DFT results

Crystal  Symmetry  Theory  Remark  Result
α′-CoFe  -  HSE06 hybrid DFT  -  total magnetic moment per formula unit 4.94 μB
Bi2 F4 S1  #12  r2SCAN+rVV10  -  magnetic moment 0.00 μB per formula unit
α-VO(SO4)  -  r2SCAN+U+rVV10  the magnetic order is undecided  magnetic moment per formula unit 1.00 μB
B1 Eu2 Pd4 Pt2  #44  r2SCAN meta-GGA  -  magnetic moment 13.4 μB per formula unit
Nb7Mo4ReO32  P1  HSE06 hybrid DFT  -  total spin moment per formula unit 0.00 μB
Re1 S4 Ti1  #164  optB88-vdW  -  total spin moment 0.00 μB per formula unit
Fe5 Ga1  #123  r2SCAN meta-GGA  another spin order may be lower  net magnetic moment per f.u. 12.95 μB
BaSrLaRuO6  F-43m  r2SCAN meta-GGA  not the ground state  net moment per formula unit 3.0 μB